Simulation summary

We ran DFT (r2SCAN) on Zn5Au3Ba2 (Ibam) and found that its ρλ product along the least favorable axis is 28.9 ×10⁻¹⁶ Ω m².
When Zn2RuCa (P4/mmm) is calculated with DFT-PBEsol, the bulk modulus is 90 GPa.
When Ni4SrO8 (R-3m) is calculated with r2SCAN+U, the C11 is 260 GPa, the C12 is 73.6 GPa, the C13 is 40.4 GPa, the C33 is 141 GPa, the C44 is 25.3 GPa and the C14 is -6.2 GPa.
When the (010) surface of CaGeO3 perovskite (Pnma) (ending in O over Ge, from the bulk band edges) is calculated with DFT (r2SCAN), the surface EA is 4.6 eV.